Simulation summary

* BiK2Fr4Sb in P-6m2, no. 187: r²SCAN+rVV10 shifted to the HSE06 gap calculated absorption onset energy minus bandgap 0.35 eV, threshold energy for direct absorption of 10 per micrometer 1.64 eV, direct optical absorption coefficient α at λ = 589 nm 18 per μm, ideal solar cell efficiency for a 0.5 μm thick absorber with direct absorption only 4.8 %
* Ba2Pd2Al in Fdd2: r²SCAN ΔEf -0.61 eV/atom